InGaBP3 (space group Cm)
functional: DFT-HSE06
calculated minimum direct band gap: 1.454 eV
harmonic mean of the directional hole effective masses: 0.249 m_e